DFT results

r2SCAN+rVV10 run on C13H15N3S [Cc] finished: nearest neighbours (C–H) = 1.07 Å, nearest neighbours (N–N) = 1.29 Å, nearest neighbours (C–C) = 1.35 Å, nearest neighbours (C–N) = 1.36 Å, nearest neighbours (C–S) = 1.75 Å
r2SCAN meta-GGA run on RbCuO [I4/mmm] finished: vibrational free energy (50 K) = 40 meV/atom, vibrational free energy (100 K) = 35 meV/atom, vibrational free energy (200 K) = 13 meV/atom, vibrational free energy (298 K) = -18 meV/atom, vibrational free energy (600 K) = -153 meV/atom, vibrational free energy (1000 K) = -391 meV/atom
DFT (PBEsol) run on Cd5Hg2STe6 [Cm], (001)-plane biaxial strain: +2.4%, cell clamped out of plane (remark: doubtful: two programs disagree under PBEsol) finished: energy relative to the unstrained cell = 10.25 meV/atom
r2SCAN + spin-orbit coupling run on Li4MnTaO6 [C2] finished: spin magnetisation = 0.42 T
mBEEF run on TiNi5P [P4/mmm] finished: formation energy = -0.47 eV/atom
r2SCAN meta-GGA run on Y2Co17C [C2/m] finished: formation energy = -0.04 eV/atom
r2SCAN meta-GGA run on Ta2Mn3Ir [R-3m] finished: quadrupole coupling size (Mn) = 25.9 MHz, highest NQR line (Mn) = 7.55 MHz
HSE06 + spin-orbit coupling run on half-Heusler TiPdSn [F-43m], conduction electrons finished: Seebeck coefficient at 900 K (doping 1e+18 per cm³) = -129 μV/K, Seebeck coefficient at 900 K (doping 1e+19 per cm³) = -373 μV/K, Seebeck coefficient at 900 K (doping 1e+20 per cm³) = -320 μV/K, Seebeck coefficient at 900 K (doping 1e+21 per cm³) = -146 μV/K
r2SCAN with HSE06 band edges run on Cu3GaAl2Se6 [C2], Tb on the Cu site, on the 2a site, fractional coordinates 0, 0, 0 (remark: further charges may be stable) finished: zero phonon line (hole capture at charge 0) = 1.34 eV, relaxation energy (hole capture at charge 0) = 0.51 eV, mean phonon energy (hole capture at charge 0) = 19 meV, lower bound on the Huang Rhys factor (hole capture at charge 0) = 26.7, classical barrier to nonradiative capture (hole capture at charge 0) = 0.34 eV, emission peak if radiative (hole capture at charge 0) = 0.83 eV
HSE06 hybrid DFT run on Cs5AgCl4 [I4/mmm], ε = +1.6% along [001], all other strain components zero finished: lowest optical phonon at the zone centre (negative if imaginary) = 16.92 cm⁻¹
r2SCAN meta-GGA run on Mo3Si on Si(001), with segregated Be finished: interface energy = 1.32 J/m²
r2SCAN+U run on BaCo2(PO4)2 [P2_1/c] finished: net magnetic moment = 0.00 μB/atom
HSE06 hybrid DFT run on Cs2SrZn2Se4(010) surface [C2/m], film 8.5 angstroms in thickness finished: mean distance to the nearest neighbour = 2.707 Å, distance between the film's outermost nuclei = 6.821 Å, shortest distance between two atoms = 2.277 Å
r2SCAN+rVV10 with HSE06 band edges run on Fm-3m NbN(100) on P-4m2 AlGaAs2(112) [zincblende (110)] (remark: this method failed a lab check: a barrier's change between two metals on one substrate) finished: electron barrier = 1.10 eV, hole barrier = 0.65 eV
r2SCAN+SOC run on RbK2P [P4/mmm], P4/mmm order with 33% unlike pairs finished: density of states within about 0.4 eV of the Fermi level = 0.689 states/eV per atom
r2SCAN+U shifted to the HSE06 gap run on BaMnMoO6 [P312] finished: refractive index at long wavelengths = 2.19, electronic permittivity = 4.79, refractive index at 589 nm = 2.29, birefringence at long wavelengths = 0.140, birefringence at 589 nm = 0.171, Abbe number = 15